DFT results

Formula	Symmetry	Functional	Result
Au1 Ba8 Bi5	I-4, No. 82	r2SCAN+rVV10 shifted to the HSE06 gap	ordinary refractive index at 589 nm 4.05; refractive index along the c axis at 589 nm 3.92
La3Re2O10	C2/m	r2SCAN	n(O 2p) per atom summed over filled states 4.8; oxygen 2p band centre (filled states only, valence band top at zero) -4.05 eV